DFT results

DFT-PBEsol run on LaLiSTe in R-3m, No. 166, -0.75% biaxial strain in the (10-10) plane finished: energy relative to the unstrained cell = 0.636 meV/atom, mean in-plane stress, positive in tension = -0.512 GPa
bond-order (force field) run on wurtzite CdSe in P63mc, +0.5% biaxial strain in the (10-10) plane finished: energy relative to the unstrained cell = 0.370 meV/atom, mean in-plane stress, positive in tension = 0.412 GPa
GFN1-xTB (tight binding) run on Ge5Si in I-4m2, No. 119, -0.8% biaxial strain in the (001) plane finished: energy relative to the unstrained cell = 1.071 meV/atom, mean in-plane stress, positive in tension = -0.911 GPa
rVV10 run on Li2TeIBr5 in Cm, +1% uniaxial strain along [100] finished: energy relative to the unstrained cell = 0.292 meV/atom, uniaxial stress, positive in tension = 0.322 GPa
PET-MAD-S 1.6 (machine-learned potential) run on chalcopyrite ZnSnN2, +0.5% biaxial strain in the (001) plane finished: energy relative to the unstrained cell = 0.338 meV/atom, mean in-plane stress, positive in tension = 0.798 GPa
optB88-vdW run on ZnCd2C3N6 in C2/m, No. 12, +2% biaxial strain in the (010) plane, other dimensions held finished: energy relative to the unstrained cell = 8.276 meV/atom, mean in-plane stress, positive in tension = 4.954 GPa
MACE-MPA-0 (machine-learned potential) run on Pb4SnS3Se2 in I4/mmm, +3.6% biaxial strain in the (110) plane finished: energy relative to the unstrained cell = 21.60 meV/atom, mean in-plane stress, positive in tension = 2.875 GPa
DFT-PBEsol run on CuAu-ordered Ga0.5Al0.5N, +2.25% shear strain between [100] and [001] finished: energy relative to the unstrained cell = 2.804 meV/atom, shear stress = 3.671 GPa
DFT-PBEsol run on ordered CsSn0.5Ge0.5I3 in R3m, No. 160, -2% uniaxial strain along [11-20] finished: energy relative to the unstrained cell = 1.159 meV/atom, uniaxial stress, positive in tension = -0.423 GPa
hybrid DFT (HSE06) run on CoNi2Ga in P4/mmm, -3% uniaxial strain along [001] (remark: doubtful) finished: energy relative to the unstrained cell = -29.02 meV/atom, uniaxial stress, positive in tension = 0.181 GPa
EAM (force field) run on Mg3Zr2 in R-3m, No. 166, +1% biaxial strain in the (0001) plane finished: energy relative to the unstrained cell = 1.872 meV/atom, mean in-plane stress, positive in tension = 1.287 GPa
SCAN+rVV10 run on ordered Sc0.5Ga0.5N in R-3m, No. 166, +0.8% uniaxial strain along [11-20] finished: energy relative to the unstrained cell = 0.300 meV/atom, uniaxial stress, positive in tension = 1.795 GPa